Calculated properties

| crystal | symmetry | case | method | result |
|---|---|---|---|---|
| (101) orthorhombic TiCo2B4 surface | Immm | outermost layer Ti, subsurface B and, on the other side, outermost layer B, subsurface Co | r2SCAN | mean surface energy γ 3.59 J m-2; mean direction-averaged surface stress (tensile positive) 0.6 N/m |
| (10-11) trigonal Ti6Pb2O surface | P-3m1 | outermost layer 2 Ti, subsurface 2 Ti and, on the other side, outermost layer Pb, subsurface Ti | r2SCAN | mean surface energy γ 1.58 J m-2; mean direction-averaged surface stress (tensile positive) 1.3 N/m |
| ScPd2Zn3 | P6/mmm | (11-20) surface, ending in ScPd2Zn over 2 Zn and, on the other side, ending in 2 Zn over ScPd2Zn | r2SCAN | mean surface energy γ 1.31 J m-2; mean direction-averaged surface stress (tensile positive) 1.6 N/m |
| Be2Sn2AsP3 | C2 | (100) surface, ending in half a plane of AsP over BeSn | r2SCAN | mean surface energy γ 0.98 J m-2; offset of the empty surface band minimum below the bulk CBM 0.51 eV; mean direction-averaged surface stress (tensile positive) 1.1 N/m |
| (001) orthorhombic Ba2Pd5In4 surface | Fmmm | outermost layer 2 Pd, subsurface Ba and, on the other side, outermost layer Ba, subsurface 2 In | r2SCAN | mean surface energy γ 0.96 J m-2; mean direction-averaged surface stress (tensile positive) 0.7 N/m |
| (111) B2 CaPd surface | - | outermost layer Pd, subsurface Ca and, on the other side, outermost layer Ca, subsurface Pd | r2SCAN | mean surface energy γ 0.97 J m-2; mean direction-averaged surface stress (tensile positive) 1.3 N/m |
| (101) orthorhombic Y4CN surface | Imma | outermost layer 3 Y, subsurface Y and, on the other side, outermost layer N, subsurface 3 Y | r2SCAN | mean surface energy γ 1.24 J m-2; mean direction-averaged surface stress (tensile positive) 0.2 N/m |
| (10-11) hexagonal CeMgPt surface | P-62m | outermost layer Mg, subsurface Ce and, on the other side, outermost layer Ce, subsurface Mg | r2SCAN | mean surface energy γ 1.11 J m-2; mean direction-averaged surface stress (tensile positive) 1.3 N/m |
| MnCoAl2 | P4/mmm | (001) surface, ending in 2 Al over MnCo and, on the other side, ending in MnCo over 2 Al | r2SCAN | mean surface energy γ 2.19 J m-2; mean direction-averaged surface stress (tensile positive) 1.2 N/m |
| (001) orthorhombic Ni9AlB8 surface | Cmcm | outermost layer Ni2B, subsurface Ni and, on the other side, outermost layer Ni2AlB2, subsurface Ni2B | r2SCAN | mean surface energy γ 2.19 J m-2; mean direction-averaged surface stress (tensile positive) 2.8 N/m |
| Ti5NbSb2 | P-4m2 | (100) surface, ending in half a plane of Ti over TiNbSb and, on the other side, ending in half a plane of Ti over Ti2Sb | r2SCAN | mean surface energy γ 1.72 J m-2; mean direction-averaged surface stress (tensile positive) 1.9 N/m |
| Zr2RuAl3 | P63/mmc | (0001) surface, ending in 3 Al over Zr and, on the other side, ending in Zr over Ru | r2SCAN | mean surface energy γ 2.17 J m-2; mean direction-averaged surface stress (tensile positive) 2.9 N/m |
| MgNi2O4 | I41/a | (101) surface, ending in 2 O over Mg and, on the other side, ending in 2 O over 3 Ni | r2SCAN | mean surface energy γ 1.78 J m-2; mean direction-averaged surface stress (tensile positive) 2.2 N/m |
| Ca11Bi10 | I4/mmm | (001) surface, ending in 4 Bi over Ca and 4 Ca and, on the other side, ending in Bi over 4 Ca | r²SCAN+rVV10 | mean surface energy γ 0.73 J m-2; mean direction-averaged surface stress (tensile positive) 0.1 N/m |
| (100) tetragonal Ba2Gd2O5 surface | P4mm | outermost layer Ba2O2, subsurface Gd2O3 and, on the other side, outermost layer Gd2O3, subsurface Ba2O2 | r2SCAN | mean surface energy γ 0.70 J m-2; mean direction-averaged surface stress (tensile positive) 0.4 N/m |
| (001) tetragonal La3SnO2 surface | I4/mmm | outermost layer O, subsurface 2 La and, on the other side, outermost layer LaSn, subsurface O | r2SCAN | mean surface energy γ 0.79 J m-2; mean direction-averaged surface stress (tensile positive) 0.6 N/m |
| (110) orthorhombic Ca2RhCuIn surface | Imm2 | outermost layer In, subsurface Ca and, on the other side, outermost layer Ca, subsurface RhCu | r2SCAN | mean surface energy γ 1.05 J m-2; mean direction-averaged surface stress (tensile positive) 1.1 N/m |
| (001) tetragonal Ca2Pd3GaSi4 surface | P-4m2 | outermost layer half a plane of Ca, subsurface Pd and, on the other side, outermost layer half a plane of Ca, subsurface Si | r2SCAN | mean surface energy γ 1.36 J m-2; mean direction-averaged surface stress (tensile positive) 0.3 N/m |
| MgCd4Te5 | R3m | (01-120) surface, ending in MgCd4Te5 over MgCd4Te5 | r²SCAN+rVV10 | mean surface energy γ 0.39 J m-2; mean direction-averaged surface stress (tensile positive) 0.2 N/m |
| (010) orthorhombic Ca2Ir5B4 surface | Fmmm | outermost layer 2 B, subsurface 4 Ir and, on the other side, outermost layer Ca2Ir, subsurface 2 B | r2SCAN | mean surface energy γ 1.85 J m-2; mean direction-averaged surface stress (tensile positive) 0.3 N/m |
| HfZrSbP | P63mc | (0001) surface, ending in half a plane of Sb over Zr and, on the other side, ending in half a plane of Sb over Hf | r2SCAN | mean surface energy γ 1.74 J m-2; mean direction-averaged surface stress (tensile positive) 2.9 N/m |
| (100) cubic ZnMn2Se4 surface | Fd-3m | outermost layer 2 Se, subsurface 2 Mn and, on the other side, outermost layer Zn, subsurface 2 Se | r2SCAN | mean surface energy γ 0.47 J m-2; mean direction-averaged surface stress (tensile positive) 1.3 N/m |
| (0001) rhombohedral Y4MgAg2Zn surface | R-3m | outermost layer Y, subsurface Zn and, on the other side, outermost layer Ag, subsurface Y | r2SCAN | mean surface energy γ 1.12 J m-2; mean direction-averaged surface stress (tensile positive) 0.5 N/m |
| (111) cubic Mn2FeSi surface | F-43m | outermost layer Mn, subsurface Si and, on the other side, outermost layer Mn, subsurface Fe | r2SCAN | mean surface energy γ 2.29 J m-2; mean direction-averaged surface stress (tensile positive) 1.2 N/m |